{"compound": "monoclinic La₄Ga₂Si₅", "space_group": "No. 10", "method": "DFT-r2SCAN", "remark": "metallic, and in good metals electrons carry most of the heat", "bulk over shear modulus": 1.44, "longitudinal sound speed [km/s]": 5.16, "transverse sound speed [km/s]": 3.10, "mean sound speed [km/s]": 3.43, "Debye temperature [K]": 356, "minimum lattice thermal conductivity [W/(m K)]": 0.77}
{"compound": "Sr2Ag7In", "space_group": "P-4m2", "method": "DFT-r2SCAN", "bulk modulus [GPa]": 56}
{"compound": "cubic Zr₃Ni₃N(100) surface", "space_group": "No. 227", "system": "nonmagnetic calculation", "method": "DFT-r2SCAN", "surface energy [J/m2]": 2.27}
{"compound": "hexagonal niobium ditelluride (NbTe₂)", "space_group": "No. 194", "system": "2D slab, number of layers: 2", "method": "HSE06+D3(BJ)", "density of states within about 0.2 eV of the Fermi level [states/eV per atom]": 0.661}
{"compound": "V4ZnC2As", "space_group": "P-6m2", "method": "DFT-r2SCAN", "energy of formation [eV/atom]": -0.51}
{"compound": "Y6ZnSe2S3", "space_group": "C2/m", "method": "DFT-r2SCAN", "resistivity times mean free path along worst axis [×10⁻¹⁶ Ω m²]": 26.1}
{"compound": "Cr₀.₇₅Zr₀.₂₅B₂", "space_group": "No. 191", "system": "random solid solution", "method": "DFT-r2SCAN", "energy of formation [eV/atom]": -0.45}
{"compound": "monoclinic Rb₂Ag(SCN)₃(010) surface", "space_group": "No. 14", "system": "outermost layer Rb, subsurface N, from the bulk band edges", "method": "DFT-HSE06", "surface electron affinity [eV]": 1.42}
{"compound": "tetragonal LaCe₂GeN₅", "space_group": "No. 140", "method": "DFT-r2SCAN", "electron mass (in the ab plane) [m_e]": 10, "electron mass (along c) [m_e]": 16}
{"compound": "monoclinic ZrH₂Cl₆", "space_group": "No. 15", "method": "r²SCAN+rVV10", "electron density of states mass [m_e]": 9.7, "effective density of conduction states at 300 K [per cm³]": 7.6e+20, "distance to the next conduction band [eV]": 0.00, "hole mass [m_e]": 3.1, "hole density of states mass [m_e]": 4.1, "effective density of valence states at 300 K [per cm³]": 2.1e+20}
{"compound": "trigonal Sr₃Ga₃Ge₂NbO₁₄", "space_group": "No. 150", "method": "DFT-r2SCAN", "electron Frohlich coupling": 3.48, "electron polaron binding [meV]": 199, "electron polaron mass [m_e]": 2.1, "mean longitudinal polar phonon [meV]": 54}
{"compound": "Ti5MnAl2", "space_group": "I4/mmm", "method": "DFT-r2SCAN", "mean Bader basin volume (Ti) [Å³]": 12.9, "mean Bader basin volume (Mn) [Å³]": 21.1, "mean Bader basin volume (Al) [Å³]": 20.3}
{"compound": "triclinic KFeAs₂O₇", "space_group": "No. 2", "method": "r²SCAN+U", "elastic constant (C44) [GPa]": 27.1, "elastic constant (C55) [GPa]": 44.7, "elastic constant (C66) [GPa]": 29.2, "elastic constant (C14) [GPa]": 4.5, "elastic constant (C15) [GPa]": -4.0, "elastic constant (C16) [GPa]": 1.1}
{"compound": "tetragonal Nb₈Co₂RhSb₄", "space_group": "No. 121", "method": "DFT-r2SCAN", "nearest neighbours (Co–Co) [Å]": 2.47, "nearest neighbours (Rh–Sb) [Å]": 2.58, "nearest neighbours (Nb–Co) [Å]": 2.59}
{"compound": "orthorhombic ZnScRhO₄", "space_group": "No. 74", "method": "DFT-r2SCAN", "Frohlich mass (hole) [m_e]": 2.0, "Frohlich mass (electron) [m_e]": 0.60}
{"compound": "MgHgSe2", "space_group": "R3m", "method": "r²SCAN+rVV10", "hole mass (in the ab plane) [m_e]": 0.48, "hole mass (along c) [m_e]": 3.9}